Simulation summary

formula  space group  system  functional  remark  result
Cu2HgSnSeS3  Cm  Al on Sn's site, in the growth that favours it most  r2SCAN with HSE06 band edges  -  formation energy ΔE_f with the Fermi level at the center of the bandgap 0.65 eV
Mn2RhO6 (manganese rhodium oxide)  P-31m  -  r2SCAN+U+rVV10  -  ΔE_f -1.42 eV per atom
ordered Hf0.75Zr0.25O2  P-1  -  r²SCAN  -  single-crystal elastic constant C24 -0.6 GPa; single-crystal elastic constant C25 -2.5 GPa; single-crystal elastic constant C26 -7.8 GPa; single-crystal elastic constant C34 -1.4 GPa; single-crystal elastic constant C35 0.0 GPa; single-crystal elastic constant C36 8.4 GPa
LiBr (lithium bromide)  -  point defect V(Br) (q = 0), rock-salt, net charge 0, unpaired electrons: 1  HSE06  this method missed its lab check  E_form vs. ½ Br2(g) 4.30 eV
Rb2SiTe3  C2/m  -  r2SCAN+rVV10  -  effective hole mass parallel to b 0.94 m_e; effective mass of holes along c* 1.1 m_e; m_h* (∥ a) 2.6 m_e
C6H5AsN2S2  P-1  -  r2SCAN+rVV10  -  4p-projected electron count per As site in the occupied bands 2.5; normalized first moment of the occupied As 4p projected density of states about the VBM -3.54 eV; 2p-projected electron count per N site in the occupied bands 3.7; normalized first moment of the occupied N 2p projected density of states about the VBM -4.10 eV; 3p-projected electron count per S site in the occupied bands 3.4; normalized first moment of the occupied S 3p projected density of states about the VBM -4.20 eV
Ti2W intermetallic  I4/mmm  +3% equibiaxial strain in (001), other strain components zero  HISS  -  average DOS within approximately ±0.2 eV of the Fermi level 0.970 states/eV per atom; average band velocity magnitude at E_F 3.008 10⁵ m/s; strain energy per atom 36.20 meV/atom; average in-plane stress (tensile positive) 10.95 GPa
Mg2CoAl  P63/mmc  -  LDA  doubtful: it includes the strain energy of another functional's geometry  ΔE_f -0.10 eV per atom
K4CdPd3O8 (potassium cadmium palladium oxide)  C2/m  -  r²SCAN  -  Pd–O nearest-neighbor distance 2.04 Å; Cd–O nearest-neighbor distance 2.23 Å; K–O nearest-neighbor distance 2.48 Å
Ag12In3Sn intermetallic  Fmmm  -  r2SCAN+D3(BJ)  -  average DOS within approximately ±0.4 eV of the Fermi level 0.297 states/eV per atom
Mg2Ga2Se3Te2  P-3m1  -  PET-OMAD-S+D3(BJ) (machine-learned potential)  -  volume 24.3 Å^3/atom
Ac3Mg2TaO9 (actinium magnesium tantalum oxide)  P-3m1  -  r²SCAN  -  ΔE_f -3.43 eV per atom
PdCuZnAl intermetallic  P4mm  -  HSE06  -  calculated band gap 0.00 eV
Ti7SiN8  Fm-3m  dilute solid solution of calcium  r²SCAN  it replaces Si; with a chemical potential of 0.0 eV for the replaced atom  enthalpy of solution from the pure element -2.56 eV
half-Heusler MgPtSb  -  -  r²SCAN  -  ΔE_f -0.79 eV per atom
MnFePd5Cd  P4/mmm  neutral Fe vacancy, Fe-rich  r²SCAN  -  defect formation enthalpy ΔH_f 1.61 eV
La2Cu7Zn2Al intermetallic  P2/m  -  r²SCAN  -  optical absorption per unit volume of a small spherical particle in water between 400 and 700 nm 25 μm²/μm³; optical absorption per unit volume of a small spherical particle in water between 700 and 1350 nm 3.4 μm²/μm³
Cu2HgSiSe4 (110)/RbHoSe2 (10-11) junction  -  -  r2SCAN+rVV10  -  work of separation 0.435 J/m2; shortest nearest-neighbor distance across the interface 2.39 Å; interfacial dipole shift 1.19 eV
Cd5SnS5Te  P3m1  -  MACE-MPA-0 (machine-learned potential)  -  single-crystal elastic constant C44 3.28 GPa; VRH Poisson's ratio 0.435; longitudinal sound speed in the polycrystalline material 3.572 km s⁻¹; transverse sound velocity v_t of the polycrystalline aggregate 1.212 km s⁻¹; Debye temperature from elastic constants 144.9 K
Na2RuF6  P42/mnm  -  r²SCAN  -  maximum spin moment within an atomic sphere 1.17 μ_B; min E(other magnetic orders) − min E(altermagnetic orders) -0.4 meV per magnetic atom
Ta3Ni4  I4/mmm  -  r²SCAN  -  Ta 5d PDOS at E_F (states/eV/Ta atom) 0.47; Ni 3d PDOS at E_F (states/eV/Ni atom) 0.28
Ba2BN2F  Pnma  N on F's site  r2SCAN with HSE06 band edges  -  (0/-1) thermodynamic transition level above the valence band edge 1.07 eV; (0/-1) thermodynamic transition level below the conduction band edge 2.62 eV; (-1/-2) thermodynamic transition level above the valence band edge 2.22 eV; (-1/-2) thermodynamic transition level below the conduction band edge 1.47 eV
ZnAl2Te3Se  P1  hole-type charge carriers  r2SCAN + spin-orbit coupling  -  peak thermoelectric power factor per relaxation time at 300 K 12 ×10¹⁰ W/(m K² s); peak thermoelectric power factor per relaxation time at 600 K 32 ×10¹⁰ W/(m K² s); peak thermoelectric power factor per relaxation time at 900 K 47 ×10¹⁰ W/(m K² s)
CaYB12 (calcium yttrium boride)  Fm-3m  -  r²SCAN  -  reflection dip wavelength λ_dip 740 nm; reflectivity at the dip 5 %